Ti₃Ir₂Au [P4/mmm, no. 123] / r2SCAN meta-GGA / interband part of Im ε(ω) at a photon energy of 3 eV 19 / interband part of Im ε(ω) at a photon energy of 5 eV 13
BaCu2Te2 [Pnma] / r2SCAN+rVV10 / V_zz(Ba) -3.52 ×10²¹ V/m² / asymmetry parameter of the electric field gradient at Ba 0.43 / modulus of the barium nuclear quadrupole coupling e²Qq/h 20.1 MHz / max. NQR freq. (Ba) 10.4 MHz
Hf₃Zr₆O [Cmc2₁, no. 36] / r2SCAN meta-GGA / density of states at the Fermi level 0.54 per eV per atom
Fr₄NpO₅ [I4, no. 79] / r2SCAN+U / Np 6d orbital occupancy per atom 1.8 / barycentre of the filled part of the Np 6d band referenced to the valence band edge E_v -2.63 eV / Np 5f orbital occupancy per atom 3.6 / barycentre of the filled part of the Np 5f band referenced to the valence band edge E_v -1.21 eV / O 2p orbital occupancy per atom 4.8 / barycentre of the filled part of the O 2p band referenced to the valence band edge E_v -1.67 eV
Ba2Pt5Ge4 [Cmce] / r2SCAN meta-GGA / Ba 5d contribution to N(E_F) in states per eV per Ba atom 0.40 / Pt 5d contribution to N(E_F) in states per eV per Pt atom 0.27 / Ge 4s contribution to N(E_F) in states per eV per Ge atom 0.050 / Ge 4p contribution to N(E_F) in states per eV per Ge atom 0.32
VRu2Ga [Fm-3m] / DFT (PBEsol) / electronic density of states near the Fermi level (within about 0.2 eV) 0.211 states/eV per atom / mean carrier speed at the Fermi energy 4.091 10⁵ m/s
SrIn₂UCl₈ [Pmmm, no. 47] / r2SCAN+rVV10 / total magnetic moment per atom 0.17 Bohr magnetons per atom
SrAg2HfF8 [Pmmm] / r2SCAN meta-GGA / Ag 4d orbital occupancy per atom 10 / barycentre of the filled part of the Ag 4d band referenced to the valence band edge E_v -0.67 eV / Hf 5d orbital occupancy per atom 1.4 / barycentre of the filled part of the Hf 5d band referenced to the valence band edge E_v -5.73 eV / F 2p orbital occupancy per atom 5.6 / barycentre of the filled part of the F 2p band referenced to the valence band edge E_v -4.14 eV
Ni2P5O16 [P2/c] / r2SCAN+U / calculated band gap E_g of the nonmetallic spin channel 2.88 eV
spinel-type K₂Hg(CN)₄ / vdW-DF-cx / heat of formation 0.04 eV atom⁻¹; vs experimental value: formation enthalpy = -32.2 kJ/mol, or -0.0303 eV/atom
potassium (110) grown on bismuth ruthenate (110), coincidence cell 2 / r2SCAN+rVV10 / work of separation 1.73 J/m² / shortest film–substrate distance 2.53 angstrom / CPD -2.05 eV
Sr₆Se₅S [C2/m, no. 12], p-type carriers / HSE06 + spin-orbit coupling / thermoelectric power (TEP) at 300 K with doping of 1e+18 per cubic centimetre 503 μV/K / thermoelectric power (TEP) at 300 K with doping of 1e+19 per cubic centimetre 307 μV/K / thermoelectric power (TEP) at 300 K with doping of 1e+20 per cubic centimetre 131 μV/K / thermoelectric power (TEP) at 300 K with doping of 1e+21 per cubic centimetre 39 μV/K
Sr₂Sn₄Sb₃As [Cm, no. 8] / DFT (PBEsol) / frequency of the lowest Γ-point optical mode (negative values denote imaginary frequencies) 40.76 cm⁻¹
Ni(001) on Al2SiO5(001) (andalusite structure) / r2SCAN+rVV10 / interface spacing 1.39 angstrom
La₃RhZn₃Sn₂ [P6̄2m, no. 189] / DFT (PBEsol) / electronic density of states near the Fermi level (within about 0.2 eV) 0.380 states/eV per atom
Ti3TaFe4Sb4 [P-43m], double counting: fixed, bands: pbesol, kelvin: 600 / PBEsol+DMFT at 600 K with a fixed double counting, paramagnetic / calculated paramagnetic-phase band gap from dynamical mean-field theory 0.0 eV / DMFT mass renormalization 1.79 / DMFT electronic specific heat coefficient per formula unit 95.3 mJ/(mol K²) / largest long-lived local moment along one axis in paramagnetic DMFT 0.76 Bohr magnetons / largest single-axis instantaneous local moment from dynamical mean-field theory 1.81 Bohr magnetons
Hf₃ZrMn₂ [P4/mmm, no. 123] / r2SCAN meta-GGA / real part of the relative permittivity at 633 nm -5.3 / ε″(633 nm) 19
Ag₃TeSe₃Br [R3m, no. 160] / TASK / average electron effective mass 0.23 m₀
scandium monosilicide (010) grown on tellurium dioxide (100), coincidence cell 2 / r2SCAN+rVV10 (remark: this method failed a lab check: work of separation) / work of separation 2.99 J/m²
GaTaO₄ [C2/m, no. 12], p-type carriers / r2SCAN + spin-orbit coupling (remark: The holes are so heavy that they may hop rather than move in bands, which the calculation assumes) / thermoelectric power (TEP) at 900 K with doping of 1e+18 per cubic centimetre 899 μV/K / thermoelectric power (TEP) at 900 K with doping of 1e+19 per cubic centimetre 701 μV/K / thermoelectric power (TEP) at 900 K with doping of 1e+20 per cubic centimetre 503 μV/K / thermoelectric power (TEP) at 900 K with doping of 1e+21 per cubic centimetre 305 μV/K
As₃Se₄ [C2/m, no. 12], (001) facet / r2SCAN+rVV10 / γ_surf 0.16 J/m²
Zn₂TeSe [R3m, no. 160] / HSE06+D3 / total magnetic moment per atom 0.00 Bohr magnetons per atom
MnPd₆In₃ [P2₁/m, no. 11] / r2SCAN meta-GGA / heat of formation -0.52 eV atom⁻¹
CaGaC₃ [Pmmm, no. 47] / r2SCAN meta-GGA / volume 14.1 A^3/atom